Computed values

Calculations on iridium monoboride (IrB) [P6_3/mmc] with GGA-PBEsol (remark: without LO-TO splitting) yield a maximum zone-center phonon frequency (no LO-TO splitting) of 665 cm-1. Calculations on VNICl3 [P-1] with PET-MAD-S 1.6+D3(BJ) (machine-learned potential) (remark: without LO-TO splitting) yield a maximum zone-center phonon frequency (no LO-TO splitting) of 1067 cm-1.